Within MACE-MPA-0 (machine-learned potential), tetragonal W-Mo compound W3Mo (space group P42/mmc) is found to have a conventional cell volume of 129.5 Å³ and a number of formula units Z of 2.